Calculated properties

Crystal	Symmetry	Method	ρ [g cm⁻³]	Energy above the convex hull of competing phases [meV atom⁻¹]	E_coh [eV per atom]
MgZrS2	P63/mmc	r²SCAN	4.25	107	4.99